First-principles data

BiLu2SbO8 (C2, no. 5); AM05 (remark: doubtful: it includes the strain energy of another functional's geometry); alloy formation enthalpy from the C2/c parent compounds LuBiO4 and LuSbO4: 6.356 meV/atom